Formula  Symmetry  Functional  Result
AlZn<sub>2</sub>AsO<sub>6</sub>  C2/c, no. 15  r²SCAN  calculated least direct gap 3.13 eV
HfZrPt<sub>2</sub>Sn<sub>2</sub> intermetallic  Pm, no. 6  r2SCAN shifted to the HSE06 gap  calculated onset above band gap 0.93 eV; onset of direct absorption at 10 per μm 2.35 eV; direct absorption at 589 nm 0.26 per μm; efficiency of an ideal solar cell 0.5 μm thick by direct absorption 10.4 %